compound & space group & method & result \\
\hline
SnAg$_{2}$Sr$_{5}$ & I4/mcm & DFT-r2SCAN & field gradient Vzz (Ag) -3.89 ×10²¹ V/m²; field gradient's asymmetry (Ag) 0.38; field gradient Vzz (Sn) 1.91 ×10²¹ V/m²; field gradient's asymmetry (Sn) 0.00 \\
Ir$_{2}$CaBaSi$_{2}$ & P4mm & r2SCAN+rVV10 & net spin moment (with spin-orbit coupling) 0.24 μB per formula unit \\
IrCrBr$_{6}$ & C2 & DFT-HSE06 & calculated layer band gap 2.67 eV \\
Nb2CrRh & P4/mmm & DFT-r2SCAN & reflectance (450 nm) 55 %; reflectance (550 nm) 61 %; reflectance (633 nm) 65 %; reflectance (650 nm) 64 % \\